Computed values

Compound; Space group; System; Theory; Remark; Result
Ag3Sn2Si3P6; I-43m; at 600 K; r2SCAN meta-GGA; -; "wavenumber below which vibrational modes carry 50% of the heat current 40 cm⁻¹; wavenumber below which vibrational modes carry 90% of the heat current 289 cm⁻¹"
BaSnS3; Pnma; Sn self-interstitial (Sn_i); r2SCAN+rVV10 with HSE06 band edges; further charges may be stable; "reorganization energy for hole capture by the q = 0 defect 0.43 eV; emission bandwidth at room temperature for hole capture by a center of charge 0 0.36 eV"
W2B3; Imm2; (100) surface, 12.1 Å film; MS-PBEl; -; mean density of states in a window of roughly ±0.2 eV centred on E_F 0.246 states/eV per atom
ScZrFe4; F-43m; -; r2SCAN meta-GGA; -; formation energy -0.21 eV per atom
monoclinic zirconium oxide; -; Al-Sr pair (Al_Zr–Sr_Zr); PBE0; the host may rearrange around Al_Zr–Sr_Zr(-1); ε(-1/-3) − E_v 2.37 eV
La2GaSb; Cmcm; 121Sb Mössbauer spectrum; r2SCAN+rVV10; -; "Sb Mössbauer isomer shift with respect to InSb 1.03 mm/s; quadrupolar coupling constant at the Sb nucleus 0.16 mm/s; main component V_zz of the EFG tensor at Sb -0.36 ×10²¹ V/m²; η of the EFG at Sb 0.54"
tetragonal silver indium disulfide; -; N substituting for S (N_S); HSE06 hybrid DFT; -; emission FWHM at room temperature for electron capture in charge state 0 0.30 eV
(100) TaNb5W2 surface; I4/mmm; 6.9 Å film; HSE06 hybrid DFT; -; calculated band gap 0.00 eV
Cs2PtC2; P-3m1; Al substituting for C (Al_C); HSE06 hybrid DFT; -; "ε(+1/0) − E_v 0.16 eV; donor ionization energy (+1/0) 1.77 eV; acceptor ionization energy (0/-1) 1.34 eV; E_c − ε(0/-1) 0.59 eV"
olivine-type Mg2SiS4; Pnma; Li on Mg's site, site 4c at 0.23 0.25 0.49, in the growth that favours it most; r2SCAN with HSE06 band edges; -; "defect formation energy of the +1 charge state for E_F at the valence band edge 0.69 eV; defect formation energy of the 0 charge state for E_F at the valence band edge 1.09 eV; defect formation energy of the -1 charge state for E_F at the valence band edge 1.78 eV"
La3CuSnSe7; P63; Zr substituting for La (Zr_La), in the growth that favours it most; r2SCAN+rVV10 with HSE06 band edges; -; "defect formation energy of the +1 charge state for E_F at the valence band edge 0.16 eV; defect formation energy of the 0 charge state for E_F at the valence band edge 1.81 eV; defect formation energy of the -1 charge state for E_F at the valence band edge 3.53 eV"
ScMoGa; Imma; -; r2SCAN meta-GGA; -; "elastic modulus c44 92.5 GPa; elastic modulus c55 80.5 GPa; elastic modulus c66 58.4 GPa"
Mg2CuGaTe4; I-42m; -; DFT-LDA; -; calculated band gap 0.92 eV
SrCaAu2Sb2; P-3m1; -; r2SCAN+rVV10; -; DOS(E_F) 0.038 per eV per atom
Fe2Rh5Ge; Pbam; -; r2SCAN + spin-orbit coupling; -; magnetization due to electron spin 1.07 T
BaPdCuSi2; I-4m2; -; r2SCAN meta-GGA; -; "main component V_zz of the EFG tensor at Si 2.83 ×10²¹ V/m²; η of the EFG at Si 0.26"
Sc6CuGa2; P-62m; -; DFT (PBEsol); -; calculated band gap 0.00 eV
Ti3Rh2In3; P-62m; -; r2SCAN+D3(BJ); -; mean density of states in a window of roughly ±0.4 eV centred on E_F 0.583 states/eV per atom
BaLaNi2Bi2; P-3m1; -; HSE06 hybrid DFT; -; minimum optical phonon frequency ω_min at the Γ point (imaginary modes negative) 54.57 cm⁻¹
Mg2NiCuGa4; Amm2; -; r2SCAN meta-GGA; -; "interband ε_2 at 0.5 eV 86; interband ε_2 at 0.75 eV 49; interband ε_2 at 1 eV 33; interband ε_2 at 1.25 eV 30; interband ε_2 at 1.5 eV 25; interband ε_2 at 2 eV 24"
In5Te; Cmmm; -; r2SCAN meta-GGA; -; formation energy -0.03 eV per atom
CsNaTe; P4/nmm; Fe on Na's site; r2SCAN+rVV10 with HSE06 band edges; -; "unpaired electron count at charge +2 5; unpaired electron count at charge +1 4; unpaired electron count at charge 0 3"
Ba2TiSe3S; Immm; -; r2SCAN+rVV10; -; "Ti quadrupolar coupling constant C_Q (absolute value) 10.1 MHz; highest-frequency Ti NQR line 2.16 MHz; main component V_zz of the EFG tensor at S 2.67 ×10²¹ V/m²; η of the EFG at S 0.30; S quadrupolar coupling constant C_Q (absolute value) 4.47 MHz; highest-frequency S NQR line 2.27 MHz"
BaSrCu4O6; C2/m; -; MACE-MPA-0 (machine-learned potential); -; K_0 82 GPa